HfCu4Si2 in P42/mnm
functional: r²SCAN
shear modulus G: 70 GPa
modulus of elasticity: 184 GPa

Sc4MgPt5 in P4/mmm
functional: r²SCAN
shear modulus G: 43.6 GPa
modulus of elasticity: 119 GPa
Poisson's ratio: 0.36
ρ: 11.3 g/cc
inverse volume compressibility: 145 GPa
universal anisotropic index: 0.77

MgTi4Ru5 in P4/mmm
functional: r²SCAN
shear modulus G: 99.2 GPa
modulus of elasticity: 254 GPa
Poisson's ratio: 0.28
ρ: 8.23 g/cc
inverse volume compressibility: 193 GPa
universal anisotropic index: 0.33

TiTa₁₃C₇ in P3
functional: r²SCAN
shear modulus G: 157 GPa
modulus of elasticity: 394 GPa